r2SCAN+rVV10 run on cubic As1 Rb3 Se16 in Fd-3, No. 203 finished: unit cell volume (160 atoms) = 4624 Å³, volume per atom = 28.90 Å³
r2SCAN+rVV10 run on CsCl-type lead selenide finished: cell volume (2 atoms) = 52.28 Å³, volume per atom = 26.14 Å³
rVV10 run on ZrTeS4 in P2/m finished: cell volume (Z = 1) = 145.6 Å³
rev-vdW-DF2 run on corundum-type Mg4Ta2O9 in P-3c1, No. 165 finished: conventional cell volume = 327.3 Å³, number of atoms in the cell = 30